Simulation summary

DD-RSH-CAM gives Bi1 O12 Sb7 [No. 1] a calculated Eg^dir of 3.672 eV. r²SCAN+U predicts that Cr1 Ho1 O6 Te1 [No. 163] (at 600 K) has a median free path of the heat carriers of 24 nm, a median heat-carrier speed of 2.9 km s⁻¹ and a median τph (heat carriers) of 7.9 ps. r²SCAN predicts that Cr1 S6 Zr3 [No. 148] has a net magnetization of 0.00 Bohr magnetons per atom. SevenNet-l3i5 (machine-learned potential) predicts that CdAl2O4 (cadmium aluminate) [No. 111] (remark: without LO-TO splitting) has an ω_max(Γ) of 700 cm^-1.